Computed values

r2SCAN gives CoTi2S4(2 0 1) in No. 12 (terminated by S over Ti, S and Co) a specific surface energy of 0.6 J m⁻².
r2SCAN predicts that HfMoTc2(3 3 1) in No. 225 has a specific surface energy of 3.0 J m⁻².
r²SCAN+rVV10 gives the (001) surface of YBiTe in P4/nmm a specific surface energy of 0.6 J m⁻².
r²SCAN+rVV10 gives the (001) surface of MgIrSbS3 in P21 a specific surface energy of 0.8 J m⁻².
optB86b-vdW gives the (10-10) surface of SrSiV2O8 in P-3 (9.2 Å film) (remark: doubtful: it includes the strain energy of another functional's geometry) a specific surface energy of 0.9 J m⁻².
r2SCAN gives vanadium(III) oxide(3 2 1) in No. 206 a specific surface energy of 1.5 J m⁻².
r²SCAN+rVV10 predicts that cadmium silicon phosphide(1 0 0) in No. 29 has a specific surface energy of 1.0 J m⁻².
r2SCAN predicts that the (10-10) surface of Ba3IrN3 in P63/m has a specific surface energy of 0.5 J m⁻².
r²SCAN+rVV10 predicts that Ba3SrCa2W2O12(1 0 -1) in No. 1 has a specific surface energy of 1.2 J m⁻².
HISS gives Eu2O2S(10-11) in No. 164 (film 11.9 angstroms in thickness) (remark: doubtful: it includes the strain energy of another functional's geometry) a specific surface energy of 1.7 J m⁻².
r2SCAN gives Ca3Pt2(11-20) in No. 148 a specific surface energy of 0.8 J m⁻².
r2SCAN predicts that Be2GeSiN4(0 1 0) in No. 7 has a specific surface energy of 2.3 J m⁻².
r2SCAN gives Nb3GaSi5(1 1 0) in No. 5 a specific surface energy of 2.1 J m⁻².
r2SCAN predicts that the (111) surface of Fe4Rh3Pd in P4/mmm has a specific surface energy of 2.0 J m⁻².
r2SCAN predicts that the (101) surface of Li2GeN2 in I-42d has a specific surface energy of 1.2 J m⁻².
r2SCAN predicts that Ta2ReSi(1 2 0) in No. 86 has a specific surface energy of 2.6 J m⁻².
r2SCAN predicts that the (10-2) surface of Hf(SeO3)2 in P21/c (ending in O over O and O) has a specific surface energy of 0.6 J m⁻².
r2SCAN predicts that Mn3FeP4(1 0 -1) in No. 6 has a specific surface energy of 1.3 J m⁻².
r2SCAN gives the (100) surface of YWC2 in Pnma (ending in C over C and YW) a specific surface energy of 2.4 J m⁻².
r2SCAN predicts that LaIr2Ge2(1 0 0) in No. 129 (film 6.4 angstroms in thickness) has a specific surface energy of 1.4 J m⁻².
r2SCAN predicts that NaZn4As3(0001) in No. 166 has a specific surface energy of 0.5 J m⁻².
EAM (force field) gives the (010) surface of TiNi5 in Cmmm (15.8 Å film) a specific surface energy of 1.8 J m⁻².
r2SCAN gives MgCd2BeS4(2 1 0) in No. 31 a specific surface energy of 0.5 J m⁻².
PET-OMat-S (machine-learned potential) predicts that Au6CuAl2(0 0 1) in No. 69 (film 18.6 angstroms in thickness) has a specific surface energy of 0.9 J m⁻².
GAM predicts that SrPtZn(1 0 0) in No. 129 (film 10.8 angstroms in thickness) (remark: doubtful: it includes the strain energy of another functional's geometry) has a specific surface energy of 0.6 J m⁻².
r2SCAN gives the (310) surface of Fe7Ir in Im-3m a specific surface energy of 2.6 J m⁻².
HSE06 gives the (100) surface of TaRhCoZn in I-4m2 (8.0 Å film) (remark: doubtful: it includes the strain energy of another functional's geometry) a specific surface energy of 2.7 J m⁻².
r2SCAN gives zinc tin phosphide(1 1 0) in No. 33 a specific surface energy of 0.7 J m⁻².
r2SCAN gives dinickel boride(2 1 0) in No. 62 (treated as non-magnetic) a specific surface energy of 2.2 J m⁻².
r²SCAN+rVV10 predicts that B13O6S9(01-12) in No. 150 has a specific surface energy of 0.6 J m⁻².
r2SCAN predicts that the (11-20) surface of Al3O3(PO4) in R3m (ending in AlO over O) has a specific surface energy of 2.4 J m⁻².
r²SCAN+rVV10 predicts that rock-salt praseodymium arsenide(1 1 1) (terminated by a half layer of Pr over As) has a specific surface energy of 1.8 J m⁻².